## CuPt-ordered Ga2PAs
DFT (PBEsol) results
unit cell volume (hexagonal axes): 256.1 Å³
number of formula units Z: 3

## monoclinic Mn7C (C2/m, no. 12)
DFT (r2SCAN) results
cell volume (Z = 2): 206.9 Å³

## monoclinic NaInS2 (C2/m, no. 12)
DFT (PBEsol) results
volume of the unit cell (8 atoms): 165.8 Å³

## monoclinic CsBi4Se7 (C2/m, no. 12)
r2SCAN+rVV10 results
cell volume V: 1606 Å³
number of formula units Z: 4

## monoclinic ReW3S4Te4 (Pm, no. 6)
rev-vdW-DF2 results
unit cell volume (Z = 1): 261.1 Å³

## tetragonal Hf2CO (P4/nmm, no. 129)
DFT (LDA) results
volume of the unit cell: 92.52 Å³
number of atoms in the cell: 8
volume per atom: 11.56 Å³

## cristobalite-type BAsO4 (I-4, no. 82)
PET-OMAD-S (machine-learned potential) results
volume of the unit cell (Z = 2): 139.5 Å³

## SmMn4Cu3O12 (Im-3)
PBE+U results
cell volume: 412.0 Å³
number of formula units Z: 2

## BaWN3 (C2/m)
DFT (r2SCAN) results
volume of the unit cell: 337.6 Å³
number of formula units Z: 4

## rhombohedral Sc4AgMg2In (R-3m, no. 166)
DFT (r2SCAN) results
unit cell volume (hexagonal axes): 525.0 Å³
number of formula units Z: 3

## monoclinic Hf3Ni2Pd2P4 (Pm, no. 6)
DFT (r2SCAN) results
cell volume V (11 atoms): 170.5 Å³

## Zn2InAl3O8 (R-3m)
PET-OMat-S (machine-learned potential) results
cell volume (hexagonal axes): 445.6 Å³
number of atoms in the cell: 42

## MgPd2Ag6 (C2/m)
DFT (r2SCAN) results
unit cell volume (18 atoms): 299.9 Å³
volume per atom: 16.66 Å³

## rhombohedral Hf3Co8Au (R3m, no. 160)
DFT (PBEsol) results
volume of the unit cell (hexagonal axes, Z = 3): 460.5 Å³

## orthorhombic AlGaPAs (Pmc21, no. 26)
GFN1-xTB (tight binding) results
unit cell volume (8 atoms): 177.8 Å³

## tetragonal Mn2Bi (P4/nmm, no. 129)
DFT (r2SCAN) results
remark: not the ground state
unit-cell volume (6 atoms): 121.4 Å³
volume per atom: 20.24 Å³

## rhombohedral Hf2NSe (R3m, no. 160)
hybrid DFT (HSE06) results
unit-cell volume (hexagonal axes): 183.1 Å³
number of atoms in the cell: 12

## Cs2BiF6 (Fm-3m)
DFT (PBEsol) results
cell volume V (36 atoms): 797.2 Å³

## orthorhombic La5Sn13 (Immm, no. 71)
DFT (r2SCAN) results
volume of the unit cell: 1056 Å³
number of formula units Z: 2
volume per atom: 29.34 Å³

## tetragonal Ru2CuAl (P4/mmm, no. 123)
DFT (LDA) results
unit-cell volume: 49.97 Å³
number of atoms in the cell: 4
volume per atom: 12.49 Å³

## Co4Ni8Zn3Ga (Pm-3m)
DFT (r2SCAN) results
unit cell volume (16 atoms): 181.8 Å³
volume per atom: 11.36 Å³

## cubic PdH2 (Fm-3m, no. 225)
HISS results
cell volume (12 atoms): 85.72 Å³

## tetragonal MnGe2 (I4/mcm, no. 140)
DFT (r2SCAN) results
conventional cell volume (12 atoms): 179.6 Å³
volume per atom: 14.97 Å³

## CsCu2I3 (Cmcm)
DFT (r2SCAN) results
unit cell volume (24 atoms): 857.5 Å³